DFT results

Calculations on Cs1 La1 O4 Si1 (No. 11) with r2SCAN meta-GGA yield a quadrupole coupling size (La) of 55.5 MHz, a highest NQR line (La) of 10.8 MHz, a field gradient Vzz (Si) of -1.74 ×10²¹ V/m² and a field gradient's asymmetry (Si) of 0.17. Calculations on Cu2 P2 Zr1 (No. 164) with r2SCAN meta-GGA yield a plasma frequency of 2.76 eV, a rms Fermi velocity of 6.35 ×10⁵ m/s, a resistivity times mean free path of 42.5 ×10⁻¹⁶ Ω m², a lowest plasma frequency of 2.50 eV, a highest plasma frequency of 3.21 eV and a resistivity times mean free path along best axis of 31.8 ×10⁻¹⁶ Ω m². Calculations on Ag2 Li1 Nb1 Se4 (No. 111) with r2SCAN meta-GGA yield a calculated smallest direct gap of 1.524 eV. Calculations on Fm-3m Rh(110) on Im-3m Mo(110) with r²SCAN+rVV10 yield a work of separation of 5.34 J/m², a shortest distance across of 2.49 Å and a contact potential of -0.14 eV.